Within r2SCAN+rVV10, TlAg3HfS4 (space group P-43m) is found to have a mean electron mass of 0.64 electron masses.

Within GGA-PBEsol, the (11-20) facet of W7Mo (space group R-3m) is found to have a surface energy of 3.51 J/m².

Within HLE16, ScY2GaN4 (space group Cmmm) (at the lattice parameters of ScIn2GaN4) is found to have a theoretical band gap of 0.90 eV.

In6Ga8Sn (space group R-3) was studied in r²SCAN, where its reflectance (450 nm) equals 75 %, its reflectance (550 nm) equals 80 %, its reflectance (633 nm) equals 81 % and its reflectance (650 nm) equals 80 %.